First-principles data

CsNpBr6 (R-3m) by r2SCAN+U -> EFG tensor eigenvalue V_zz for Cs -1.34 ×10²¹ V/m², Cs quadrupolar asymmetry parameter η_Q 0.44, Cs quadrupolar coupling magnitude 0.111 MHz, maximum cesium nuclear quadrupole resonance (NQR) frequency 0.023 MHz, EFG tensor eigenvalue V_zz for Br 16.3 ×10²¹ V/m², Br quadrupolar asymmetry parameter η_Q 0.28
Ag2Ni(BO3)2 (C2/m) by r2SCAN+U -> EFG tensor eigenvalue V_zz for Ag -5.84 ×10²¹ V/m², Ag quadrupolar asymmetry parameter η_Q 0.09, EFG tensor eigenvalue V_zz for Ni 0.99 ×10²¹ V/m², Ni quadrupolar asymmetry parameter η_Q 0.91, Ni quadrupolar coupling magnitude 3.89 MHz, maximum nickel nuclear quadrupole resonance (NQR) frequency 2.20 MHz